r2SCAN meta-GGA gives Ti3RhPtIn3 (P-6) a Curie temperature T_C of 92 K, a T_MF of 166 K, a Curie–Weiss temperature of 131 K and an energy width of the spin-wave spectrum of 317 meV. Boltzmann equation in r2SCAN predicts that AgCuCdSiSe4 (I-4) has a wave-like tunneling fraction of the lattice thermal conductivity at 300 K from the Boltzmann transport equation with r2SCAN of 10.00 %, a ratio of the largest to the smallest principal lattice thermal conductivity at 300 K calculated with r2SCAN of 1.21, a smallest principal value of the lattice thermal conductivity tensor at 300 K calculated with the r²SCAN functional of 1.01 W m⁻¹ K⁻¹, a mean relative phonon linewidth at 300 K (r2SCAN) of 4.3 % and a BTE-calculated mean phonon thermal conductivity κ_ph at 300 K using the r²SCAN functional of 1.15 W m⁻¹ K⁻¹. r2SCAN+rVV10 predicts that trigonal thallium calcium neodymium chloride TlCaNdCl6 (P-31c, trigonal) (remark: 4f levels left out) has a hull distance of 72 meV per atom, a mass density of 3.46 g cm⁻³ and a DFT+SOC formation energy of -2.355 eV atom⁻¹. r2SCAN with spin–orbit coupling gives rhombohedral tungsten ditelluride (R3m, rhombohedral) (remark: The undoped crystal's own electrons and holes change the coefficient by 10 μV/K or more up to 10¹⁹ per cm³ at 900 K, and the second set's often at heavier doping and lower temperature too. Those values hang on the gap, and on giving electrons and holes the same relaxation time. r2SCAN usually makes a gap too narrow. HSE06 gives these bands a gap of 0.96 eV) an intrinsic a-axis conductivity normalised by the relaxation time τ at 600 K of 0.0077 ×10¹⁸ per Ω m s, an intrinsic a-axis conductivity normalised by the relaxation time τ at 900 K of 0.17 ×10¹⁸ per Ω m s, an intrinsic σ/τ along c at 600 K of 0.0020 ×10¹⁸ per Ω m s and an intrinsic σ/τ along c at 900 K of 0.048 ×10¹⁸ per Ω m s. r2SCAN meta-GGA gives orthorhombic lithium superoxide (Pbca, orthorhombic) an average on-site force constant of Li of 48 N/m and an average on-site force constant of O of 265 N/m. r2SCAN meta-GGA predicts that trigonal zinc sulfide (P3m1, trigonal) has an average on-site force constant of Zn of 113 N/m and an average on-site force constant of S of 155 N/m. r2SCAN meta-GGA predicts that half-Heusler BiCoHf has a bulk-to-shear modulus ratio of 1.85, a longitudinal sound velocity of 4.28 km s⁻¹, a speed of sound (transverse waves) of 2.40 km s⁻¹, an average acoustic velocity of 2.67 km s⁻¹, a Debye temperature θ_D of 296 K and a κ_min of 0.70 W m⁻¹ K⁻¹. r2SCAN+rVV10 gives CaO (100) [Fm-3m] covered by PbSe (100) [Fm-3m], fit 2 a work of separation of 0.507 J/m², a shortest nearest-neighbour distance across the interface of 2.49 Å and an interface dipole barrier of 1.20 eV. r2SCAN+rVV10 shifted to the HSE06 gap gives rhombohedral SnNa2GeCl6 (R3, rhombohedral) an optical absorption edge at 1 μm⁻¹ (direct transitions only) of 4.44 eV, a calculated optical absorption onset relative to E_g of 0.08 eV, an optical absorption edge at 10 μm⁻¹ (direct transitions only) of 4.59 eV, a direct absorption coefficient at 589 nm of 0.00 per μm and an ideal PCE at 0.5 μm absorber thickness (direct transitions only) of 0.0 %. r2SCAN+U gives cubic cesium actinium plutonium oxide Cs2AcPuO6 (Fm-3m, cubic) an electric field gradient (EFG) V_zz at cesium nuclei of 0.00 ×10²¹ V/m², an electric field gradient (EFG) V_zz at actinium nuclei of -0.035 ×10²¹ V/m², an electric field gradient asymmetry η at the actinium nucleus of 0.00, an electric field gradient (EFG) V_zz at plutonium nuclei of 0.00 ×10²¹ V/m², an electric field gradient (EFG) V_zz at oxygen nuclei of 5.23 ×10²¹ V/m² and an electric field gradient asymmetry η at the oxygen nucleus of 0.00. r2SCAN meta-GGA predicts that rhombohedral yttrium cobalt silicide Y3Co7Si2 (R-3m, rhombohedral) has a ⟨q_Bader⟩(Y) of 1.56 e, a ⟨q_Bader⟩(Co) of -0.63 e and a ⟨q_Bader⟩(Si) of -0.12 e. PET-OMat-S (machine-learned potential) gives the rhombohedral intermetallic Mg4Pt2PdAu(10-10) surface (R-3m, rhombohedral) (film thickness 5.2 Å) an E_surf of 1.17 J/m². Boltzmann equation in r2SCAN predicts that tetragonal calcium tin telluride Ca3SnTe4 (P4/mmm, tetragonal) has a wave-like tunneling fraction of the lattice thermal conductivity at 300 K from the Boltzmann transport equation with r2SCAN of 8.11 %, a max/min LTC anisotropy at 300 K (DFT-r2SCAN + BTE) of 2.05, a worst-direction phonon thermal conductivity k_ph at 300 K (Boltzmann transport, r2SCAN) of 1.29 W m⁻¹ K⁻¹, a mean relative phonon linewidth at 300 K (r2SCAN) of 4.0 % and a Tr(κ_L)/3 (r2SCAN, T = 300 K) of 2.2 W m⁻¹ K⁻¹. r2SCAN+rVV10 predicts that triclinic CuTlI2Br6 (P-1, triclinic) has an electric field gradient (EFG) V_zz at iodine nuclei of 144 ×10²¹ V/m², an electric field gradient asymmetry η at the iodine nucleus of 0.34, a magnitude of the I quadrupole coupling constant of 2389 MHz and a highest nuclear quadrupole resonance frequency of iodine of 702 MHz. r2SCAN with spin–orbit coupling predicts that n-type carriers in trigonal Sn3As2S6 (P-3, trigonal) (remark: The undoped crystal's own electrons and holes change the coefficient by 10 μV/K or more up to 10¹⁹ per cm³ at 600 K and up to 10¹⁹ at 900 K, and the second set's often at heavier doping and lower temperature too. Those values, of which some even have their sign reversed, hang on the gap, and on giving electrons and holes the same relaxation time. r2SCAN usually makes a gap too narrow. HSE06 gives these bands a gap of 0.76 eV) has a thermoelectric power at 600 K and a carrier density of 1e+18 cm⁻³ of -230 uV/K, a thermoelectric power at 600 K and a carrier density of 1e+19 cm⁻³ of -519 uV/K, a thermoelectric power at 600 K and a carrier density of 1e+20 cm⁻³ of -335 uV/K and a thermoelectric power at 600 K and a carrier density of 1e+21 cm⁻³ of -148 uV/K. HSE06 hybrid DFT gives trigonal silver zirconium phosphide Ag2ZrP2 (P-3m1, trigonal) a volume of 18.5 Å3/atom. r2SCAN meta-GGA predicts that La2Ir2Ge2C (C2/m) has an avg. Bader vol. (La) of 21.7 Å³, an avg. Bader vol. (Ir) of 21.5 Å³, an avg. Bader vol. (Ge) of 20.2 Å³ and an avg. Bader vol. (C) of 11.6 Å³. HSE06 hybrid DFT gives monoclinic strontium silver bismuth telluride SrAgBiTe3 (P21/m, monoclinic) a calculated energy band gap of 1.33 eV. r2SCAN meta-GGA predicts that tetragonal Zn2Ni6CN (P4/mmm, tetragonal) has a B_0 of 215 GPa. r2SCAN meta-GGA gives Fe2RhPt (Cmmm) a C11 of 368 GPa, a C12 of 185 GPa, a C13 of 80.7 GPa, a C22 of 299 GPa, a C23 of 193 GPa and a C33 of 360 GPa. r2SCAN meta-GGA gives trigonal intermetallic Rh2PtGa2 (P-3m1, trigonal) (remark: metallic, and in good metals electrons carry most of the heat) a bulk-to-shear modulus ratio of 3.11, a longitudinal sound velocity of 4.72 km s⁻¹, a speed of sound (transverse waves) of 2.24 km s⁻¹, an average acoustic velocity of 2.52 km s⁻¹, a Debye temperature θ_D of 303 K and a κ_min of 0.83 W m⁻¹ K⁻¹. r2SCAN meta-GGA gives triclinic copper gold sulfide Cu3AuS2 (P1, triclinic) a spontaneous polarization P_s of 18.6 μC/cm2, an upper-bound estimate of the polarization reversal barrier E_b of 55.5 meV per atom, an upper limit on the depth of the polar energy well of 43.4 meV per atom, an upper bound on the ideal switching field of 119 MV/cm and an excess energy of the non-polar reference phase over the polar crystal of 43.4 meV per atom. rVV10+SOC predicts that a two-dimensional crystal of orthorhombic neptunium triiodide (Cmcm, orthorhombic) (1-layer-thick film) (remark: doubtful: the cells may be in different spin or electronic states, so their differences needn't come from the stated change) has a max. abs. orbital moment on a single atom of 3.068 μ_B. r2SCAN with HSE06 band edges gives a Ca-site vacancy (V_Ca) in orthorhombic calcium indium sulfide (Cccm, orthorhombic) (Δμ at the growth limit of lowest defect ΔH_f) an E_form (E_F at midgap) of 1.04 eV.